Computed values

At the r²SCAN level, CrNiRh (space group Imm2) shows a distance to the convex hull of 64 meV per atom, a cohesive energy of 4.56 eV atom⁻¹, a density of states at the Fermi level of 0.88 per eV per atom, a band-structure Sommerfeld coefficient γ_band of 6.24 mJ/(mol K²) and a mass per unit volume of 9.53 g/cm³. At the r²SCAN level, Sn4AuRh (space group P4/mmm, no. 123) shows a distance to the convex hull of 24 meV per atom, a cohesive energy of 3.88 eV atom⁻¹, a density of states at the Fermi level of 0.33 per eV per atom, a band-structure Sommerfeld coefficient γ_band of 4.74 mJ/(mol K²), a mass per unit volume of 9.30 g/cm³ and an E_form (SOC) of -0.230 eV atom⁻¹. According to r²SCAN+rVV10, MnC10O2N8H8 (space group P-1) has a CV at 50 K of 72 J/(mol K), a CV at 100 K of 160 J/(mol K), a CV at 200 K of 264 J/(mol K), a CV at 298 K of 339 J/(mol K), a CV at 600 K of 493 J/(mol K) and a CV at 1000 K of 592 J/(mol K). According to r²SCAN, InPt2Y6 (space group Immm, no. 71) has a distance to the convex hull of 22 meV per atom, a cohesive energy of 5.09 eV atom⁻¹, a density of states at the Fermi level of 0.74 per eV per atom, a band-structure Sommerfeld coefficient γ_band of 15.75 mJ/(mol K²), a mass per unit volume of 7.11 g/cm³ and an E_form (SOC) of -0.816 eV atom⁻¹. At the r²SCAN level, InRbO (space group Cmcm, no. 63) shows a distance to the convex hull of 22 meV per atom, a cohesive energy of 3.22 eV atom⁻¹, a density of states at the Fermi level of 0.08 per eV per atom, a band-structure Sommerfeld coefficient γ_band of 0.57 mJ/(mol K²) and a mass per unit volume of 5.40 g/cm³. At the r²SCAN, harmonic, at constant volume level, D019 SnMg3 shows a molar heat capacity at constant volume at 298 K (harmonic, r²SCAN) of 94.4 J/(mol K). At the PBEsol+DMFT level, AuHfTi (space group P-3m1, no. 164) shows an electronic specific heat coefficient of 9.207 mJ/(mol K²). At the r²SCAN level, Pd4Ti3Sb4 (space group Pm, no. 6) shows a distance to the convex hull of 98 meV per atom, a cohesive energy of 4.25 eV atom⁻¹, a density of states at the Fermi level of 0.27 per eV per atom, a band-structure Sommerfeld coefficient γ_band of 7.0 mJ/(mol K²), a mass per unit volume of 8.20 g/cm³ and an E_form (SOC) of -0.554 eV atom⁻¹.